First-principles data

* TaMn2In (space group P4/mmm): PBEsol+SOC (remark: another spin order may be lower) total spin moment 2.71 μB per formula unit
* vanadium tin selenide VSn3Se8 (space group P-3m1): PBEsol+SOC (remark: another spin order may be lower) magnetic moment 1.27 μB/formula unit
* Sr2PtTl4In4 (space group P4/mmm): r2SCAN meta-GGA magnetic moment per formula unit 0.00 μB
* intermetallic MnFe4Ni15 (space group P4/mmm): DFT (PBEsol) net magnetic moment 23.87 μB/formula unit